Computed values

r2SCAN meta-GGA run on tetragonal Y2RhIr (P4/mmm) finished: volumetric mass density = 9.84 g/cm3
r2SCAN meta-GGA run on orthorhombic Mn2BeB (Amm2) finished: volumetric mass density = 5.85 g/cm3, energy relative to competing phases = 112 meV per atom, cohesive energy = 4.32 eV/atom, electronic DOS g(E_F) = 0.41 per eV per atom
r2SCAN meta-GGA run on triclinic AlGe (P-1) finished: volumetric mass density = 3.91 g/cm3, energy relative to competing phases = 51 meV per atom, cohesive energy = 3.68 eV/atom, electronic DOS g(E_F) = 0.02 per eV per atom
r2SCAN+U run on tetragonal TiIrF5 (I-4) finished: volumetric mass density = 5.12 g/cm3, energy relative to competing phases = 156 meV per atom